crystal; symmetry; theory; volume of the conventional unit cell [Å³]; number of formula units Z
SrCu; P63/mmc; PET-OMAD-S (machine-learned potential); 239.1; 4